First-principles data

C4H8MgN2O8S (space group P-1, no. 2) was studied in r²SCAN+rVV10 shifted to the HSE06 gap, where its onset of direct absorption at 1 per μm equals 4.56 eV, its calculated onset above band gap equals 0.02 eV, its onset of direct absorption at 10 per μm equals 4.61 eV, its direct absorption at 589 nm equals 0.00 per μm and its efficiency of an ideal solar cell 0.5 μm thick by direct absorption equals 0.0 %.
Within r2SCAN, the (001) facet of YbPd2Ge2 (ytterbium palladium germanide) (space group I4/mmm, no. 139) (outermost layer Yb, subsurface Ge and, on the other side, outermost layer Ge, subsurface 2 Pd) is found to have a mean surface energy of 1.21 J/m² and a mean tensile surface stress averaged over directions of 0.3 N/m.
Within r2SCAN, BaScBS4 (space group P2_1/m, no. 11) is found to have a mean electron effective mass of 1.20 m_e.
Within r²SCAN+rVV10, Rb3VTe2S2 (space group Fmm2, no. 42) is found to have an energy above hull of 84 meV/atom, a cohesive energy of 3.45 eV/atom, a density of 3.58 g/cm³ and a formation energy with spin-orbit coupling of -1.126 eV/atom.
NbPd2Au2 (space group C2/m) was studied in r2SCAN, where its elastic constant (C46) equals -0.8 GPa.
SrCuTeF (space group P4/nmm, no. 129) was studied in r2SCAN, where its energy above hull equals 11 meV/atom, its cohesive energy equals 4.33 eV/atom, its density equals 5.98 g/cm³ and its formation energy with spin-orbit coupling equals -2.111 eV/atom.
Sc3S2 (space group R-3m) was studied in r2SCAN, where its bulk modulus equals 87 GPa.
Sr4Cr3O9 (strontium chromium oxide) (space group P1, no. 1) was studied in r²SCAN+U, where its distance to the next valence band of its spin equals 0.01 eV.
Within r²SCAN+rVV10 with HSE06 band edges, 1L-MoTeSe/1L-PtSSe is found to have an electron barrier from the lower sheet into the upper of -0.255 eV.
Within r2SCAN, Mg2ZnO3 (magnesium zinc oxide) (space group Cmc2_1, no. 36) is found to have an electron mass (along c) of 0.34 m_e, an electron mass (along b) of 0.35 m_e and an electron mass (along a) of 0.35 m_e.
In vacancy in AgZn2InTe4 (space group I-42m) (in the growth that favours it most) was studied in r²SCAN+rVV10 with HSE06 band edges (remark: further charges may be stable), where its formation energy with Fermi level at valence band top (charge +1) equals 1.85 eV, its formation energy with Fermi level at valence band top (charge 0) equals 1.86 eV, its formation energy with Fermi level at valence band top (charge -2) equals 2.92 eV and its formation energy with Fermi level at valence band top (charge -3) equals 4.03 eV.
Tm2OS2 (space group P2_1/c, no. 14) was studied in r2SCAN, where its mean longitudinal polar phonon equals 44 meV.
Li2(UO2)3(P2O7)2 (space group P-1) was studied in r2SCAN, where its elastic constant (C45) equals 10.6 GPa, its elastic constant (C46) equals -6.9 GPa and its elastic constant (C56) equals -6.0 GPa.
Hole transport in BaSn2O3 (barium tin oxide) (space group C2/c, no. 15) was studied in r²SCAN + SOC, where its highest power factor over relaxation time (300 K) equals 10 ×10¹⁰ W/(m K² s), its highest power factor over relaxation time (600 K) equals 22 ×10¹⁰ W/(m K² s) and its highest power factor over relaxation time (900 K) equals 36 ×10¹⁰ W/(m K² s).
Within r2SCAN, BaSrMgB2S6 (space group Cm, no. 8) is found to have a lattice constant a of 11.30 Å, a lattice constant b of 6.404 Å, a lattice constant c of 7.578 Å, a density of 3.190 g/cm³, a mean distance to the nearest neighbour of 2.119 Å and a β of the conventional cell of 118.4 °.
Ca2NiAg (space group Amm2) was studied in r2SCAN, where its permittivity at 633 nm (ε1) equals -7.4 and its permittivity at 633 nm (ε2) equals 16.
Zr2TaAu intermetallic (space group Pmmm, no. 47) was studied in r2SCAN, where its quadrupole coupling size (Ta) equals 1972 MHz and its highest NQR line (Ta) equals 408 MHz.
Within r2SCAN, Ti4Ir3Zn (space group Fmmm) is found to have an interband ε2 (0.5 eV) of 74, an interband ε2 (0.75 eV) of 43, an interband ε2 (1 eV) of 41, an interband ε2 (1.25 eV) of 37, an interband ε2 (1.5 eV) of 30 and an interband ε2 (2 eV) of 24.
Within r²SCAN with HSE06 band edges, Al_Hf in NASICON-type NaHf2(AsO4)3 (remark: further charges may be stable) is found to have a unpaired electrons (charge 0) of 1 and a unpaired electrons (charge -1) of 0.00.
Within r2SCAN, CaAu4In2Al intermetallic (space group R-3m, no. 166) is found to have a states at the Fermi level of 0.30 per eV per atom.
Within r²SCAN+rVV10, CrMoSe2S2 (space group P-6m2, no. 187) (300 K) is found to have a cubic forces at classical thermal displacements percent of harmonic of 14, a four phonon percent of heat carrying phonons scattering of 3 and a tunnelling percent of conductivity of 0.00.
Cu2ZnSiTe2S2 (space group Fmm2, no. 42) was studied in r2SCAN, where its mean electron effective mass equals 0.32 m_e.
Within HSE06, lithium nickel orthosilicate (Li2NiSiO4) (space group Pc, no. 7) is found to have a calculated band gap of 4.52 eV.
Within r²SCAN+U, CuMnTeO6 (space group P42nm) is found to have a states at Fermi level with spin-orbit coupling of 0.16 per eV per atom.